Within PBEsol, ScIn2AlN4 (P2/m) is found to have a formation energy from the elements of -0.68 eV per atom.

MgZn4S5 (R3m) was studied in PET-OMAD-S+D3(BJ) (machine-learned potential), where its modulus of rigidity (Hill average) equals 27.99 GPa, its Hill Young's modulus EH equals 74.80 GPa, its C11 equals 123.0 GPa, its C12 equals 56.48 GPa, its C13 equals 47.92 GPa and its C33 equals 134.6 GPa.

Within PBEsol, B3NP2 (Imm2) is found to have a hole effective mass mh* harmonically averaged over directions of 0.283 m_e, a modulus of rigidity (Hill average) of 189.8 GPa, a Hill Young's modulus EH of 436.3 GPa, a Poisson's ratio (Voigt–Reuss–Hill average) of 0.149 and a Vickers hardness predicted by an empirical model of 28.66 GPa.

Ba3Sb2O (Pbam) was studied in r2SCAN and r2SCAN+rVV10, where its max. polar LO freq. equals 296 cm^-1.